Calculated properties

formula & symmetry & functional & result \\
\hline
ullmannite-type IrSbSe & - & r2SCAN & 5d orbital population per Ir atom (occupied states) 8.0; centre of gravity of the occupied Ir 5d states with respect to the top of the valence band -2.33 eV; 5s orbital population per Sb atom (occupied states) 1.6; centre of gravity of the occupied Sb 5s states with respect to the top of the valence band -9.12 eV; 5p orbital population per Sb atom (occupied states) 3.0; centre of gravity of the occupied Sb 5p states with respect to the top of the valence band -3.24 eV \\
orthorhombic manganese (Mn) & Cmcm, #63 & r2SCAN & 3d orbital population per Mn atom (occupied states) 5.6; occupied Mn 3d band center relative to the Fermi level -3.43 eV \\
triclinic C$_{19}$H$_{15}$FO$_2$ & P$\bar{1}$, #2 & r2SCAN+rVV10 & 2p orbital population per F atom (occupied states) 5.3; centre of gravity of the occupied F 2p states with respect to the top of the valence band -6.08 eV \\
tetragonal nickel gallium phosphide (Ni$_5$GaP) & P4/mmm, #123 & r2SCAN & 3p orbital population per P atom (occupied states) 3.8; occupied P 3p band center relative to the Fermi level -5.78 eV \\
monoclinic CH$_3$NH$_3$AsO$_2$·H$_2$O & P2$_1$, #4 & r2SCAN+rVV10 & 2p orbital population per C atom (occupied states) 3.1; centre of gravity of the occupied C 2p states with respect to the top of the valence band -5.24 eV; 1s orbital population per H atom (occupied states) 0.5; centre of gravity of the occupied H 1s states with respect to the top of the valence band -6.17 eV; 4s orbital population per As atom (occupied states) 1.3; centre of gravity of the occupied As 4s states with respect to the top of the valence band -6.99 eV \\
monoclinic Sn(NH$_2$)$_2$F$_2$ & C2/m, #12 & r2SCAN+rVV10 & 1s orbital population per H atom (occupied states) 0.4; centre of gravity of the occupied H 1s states with respect to the top of the valence band -6.02 eV; 2p orbital population per F atom (occupied states) 5.7; centre of gravity of the occupied F 2p states with respect to the top of the valence band -3.07 eV \\
triclinic C$_{12}$H$_6$N$_4$O$_2$S & P$\bar{1}$, #2 & r2SCAN+rVV10 & 2p orbital population per C atom (occupied states) 2.7; centre of gravity of the occupied C 2p states with respect to the top of the valence band -5.00 eV; 1s orbital population per H atom (occupied states) 0.7; centre of gravity of the occupied H 1s states with respect to the top of the valence band -5.54 eV; 2p orbital population per O atom (occupied states) 4.8; centre of gravity of the occupied O 2p states with respect to the top of the valence band -3.71 eV \\
Tl2TiBr6 & P21/c & r2SCAN+rVV10 & 6s orbital population per Tl atom (occupied states) 2.0; centre of gravity of the occupied Tl 6s states with respect to the top of the valence band -3.42 eV; 6p orbital population per Tl atom (occupied states) 0.8; 3d orbital population per Ti atom (occupied states) 2.5; 4p orbital population per Br atom (occupied states) 5.3; centre of gravity of the occupied Br 4p states with respect to the top of the valence band -1.79 eV \\
Rb2LaHgF8 & P-1 & r2SCAN & 5d orbital population per Hg atom (occupied states) 9.5; centre of gravity of the occupied Hg 5d states with respect to the top of the valence band -4.83 eV; 2p orbital population per F atom (occupied states) 5.6; centre of gravity of the occupied F 2p states with respect to the top of the valence band -1.55 eV \\
tetragonal intermetallic HfNiPtZn & I$\bar{4}$m2, #119 & r2SCAN & 3d orbital population per Zn atom (occupied states) 9.9; occupied Zn 3d band center relative to the Fermi level -7.75 eV \\
monoclinic tantalum iridium sulfide (Ta$_2$IrS$_6$) & C2/m, #12 & r2SCAN+rVV10 & 5d orbital population per Ir atom (occupied states) 7.6; occupied Ir 5d band center relative to the Fermi level -2.49 eV; 5d orbital population per Ta atom (occupied states) 3.7; 3p orbital population per S atom (occupied states) 4.4; occupied S 3p band center relative to the Fermi level -3.28 eV \\
monoclinic lanthanum nickel zinc germanide (La$_2$Ni$_6$ZnGe) & C2/m, #12 & r2SCAN & 3d orbital population per Zn atom (occupied states) 9.9; occupied Zn 3d band center relative to the Fermi level -7.44 eV; 4s orbital population per Ge atom (occupied states) 1.4; occupied Ge 4s band center relative to the Fermi level -9.51 eV; 4p orbital population per Ge atom (occupied states) 3.2; occupied Ge 4p band center relative to the Fermi level -3.63 eV \\
orthorhombic strontium tin telluride (Sr$_2$SnTe$_4$) & Ama2, #40 & r2SCAN+rVV10 & 5s orbital population per Sn atom (occupied states) 1.4; centre of gravity of the occupied Sn 5s states with respect to the top of the valence band -7.63 eV; 5p orbital population per Sn atom (occupied states) 2.3; 5s orbital population per Te atom (occupied states) 1.8; centre of gravity of the occupied Te 5s states with respect to the top of the valence band -10.24 eV; 5p orbital population per Te atom (occupied states) 4.8 \\
monoclinic thallium manganese vanadium bromide (TlMnVBr$_6$) & C2, #5 & r2SCAN+U+rVV10 & 6s orbital population per Tl atom (occupied states) 2.0; centre of gravity of the occupied Tl 6s states with respect to the top of the valence band -3.75 eV; 6p orbital population per Tl atom (occupied states) 0.8; 3d orbital population per Mn atom (occupied states) 5.2; centre of gravity of the occupied Mn 3d states with respect to the top of the valence band -3.47 eV; 3d orbital population per V atom (occupied states) 3.4 \\
Ni4Rh2Pt3 & C2/m & r2SCAN & 3d orbital population per Ni atom (occupied states) 8.7; occupied Ni 3d band center relative to the Fermi level -2.20 eV; 4d orbital population per Rh atom (occupied states) 8.2; occupied Rh 4d band center relative to the Fermi level -3.01 eV; 5d orbital population per Pt atom (occupied states) 9.0; occupied Pt 5d band center relative to the Fermi level -3.81 eV \\
tetragonal intermetallic PtTl$_2$ & I4/mcm, #140 & r2SCAN & 5d orbital population per Pt atom (occupied states) 9.0; occupied Pt 5d band center relative to the Fermi level -3.00 eV; 6s orbital population per Tl atom (occupied states) 1.4; occupied Tl 6s band center relative to the Fermi level -6.15 eV; 6p orbital population per Tl atom (occupied states) 1.6; occupied Tl 6p band center relative to the Fermi level -3.99 eV \\